Calculated properties

HgCd3S4 (space group P-43m); r2SCAN+rVV10 and r2SCAN; elastic constant C11: 73.6 GPa; elastic constant C12: 57.6 GPa; elastic constant C44: 23.4 GPa
tetragonal BeZn3S4 (space group I-42m), substitutional Li on the Be site (Li_Be), Δμ at the growth limit of lowest defect ΔHf; r2SCAN with HSE06 band edges; formation energy at the VBM for charge state +1: 1.27 eV; formation energy at the VBM for charge state 0: 1.35 eV; formation energy at the VBM for charge state -1: 1.76 eV
trigonal Sc3Sb2Te (space group P-3m1); DFT-PBEsol; bulk modulus K: 70 GPa
orthorhombic ordered Nb3Mo0.5W1.5 (space group Amm2); DFT-HSE06 (remark: without LO-TO splitting); ω_max(Γ): 252 cm-1